[r²SCAN with HSE06 band edges] TiSrN2 [#129], titanium-on-strontium antisite (Ti_Sr), in the growth that favours it most (remark: further charges may be stable): formation energy with Fermi level at valence band top (charge +1) = 1.18 eV
[r²SCAN with HSE06 band edges] epsilon-bismuth(III) oxide [#56], interstitial hydrogen (H_i), in the growth that favours it most: formation energy with Fermi level at valence band top (charge +1) = -1.42 eV, formation energy with Fermi level at valence band top (charge -1) = 4.05 eV
[r²SCAN with HSE06 band edges] HgCu2SiSe2S2 [#42], missing silicon atom (v_Si), in the growth that favours it most: formation energy with Fermi level at valence band top (charge -2) = 5.21 eV, formation energy with Fermi level at valence band top (charge -4) = 7.70 eV
[r²SCAN with HSE06 band edges] Os2Mg4LiH13 [#194], substitutional dysprosium on the lithium site (Dy_Li), in equilibrium with the phases into which the crystal would decompose (remark: further charges may be stable): formation energy with Fermi level at valence band top (charge +2) = -5.09 eV, formation energy with Fermi level at valence band top (charge +1) = -1.43 eV, formation energy with Fermi level at valence band top (charge 0) = 2.47 eV, formation energy with Fermi level at valence band top (charge -1) = 6.31 eV
[r²SCAN+rVV10 with HSE06 band edges] Ag2CdSiTeSe3 [Cm], Si vacancy, in the growth that favours it most: formation energy with Fermi level at valence band top (charge +2) = 1.31 eV, formation energy with Fermi level at valence band top (charge +1) = 1.74 eV, formation energy with Fermi level at valence band top (charge 0) = 1.84 eV, formation energy with Fermi level at valence band top (charge -3) = 4.93 eV
[r²SCAN with HSE06 band edges] yttrium(III) carbonate [#199], substitutional nitrogen on the oxygen site (N_O), site 24c at 0.0 0.37 0.27, in the growth that favours it most: formation energy with Fermi level at valence band top (charge +3) = -0.89 eV, formation energy with Fermi level at valence band top (charge 0) = 3.42 eV, formation energy with Fermi level at valence band top (charge -1) = 6.62 eV
[r²SCAN with HSE06 band edges] β-magnesium molybdate, substitutional fluorine on the oxygen site (F_O), site 8j at 0.14 0.36 0.61, in the growth that favours it most (remark: further charges may be stable): formation energy with Fermi level at valence band top (charge +1) = -2.06 eV, formation energy with Fermi level at valence band top (charge 0) = 1.45 eV
[r²SCAN with HSE06 band edges] ordered Ga0.5Al0.5N [#156], substitutional magnesium on the aluminum site (Mg_Al), in the growth that favours it most (remark: further charges may be stable): formation energy with Fermi level at valence band top (charge 0) = 2.03 eV, formation energy with Fermi level at valence band top (charge -1) = 2.68 eV